Calculated properties

compound; space group; theory; electron drift mobility in the PV cell [cm² V⁻¹ s⁻¹]; hole drift mobility in the PV cell [cm² V⁻¹ s⁻¹]
Na2PdSe2; Cmc21; AMSET (on r2SCAN's bands); 28.4; 8.6